According to r²SCAN, PtAg3Cl2F6 [C2/m] has an E_f of -1.24 eV per atom.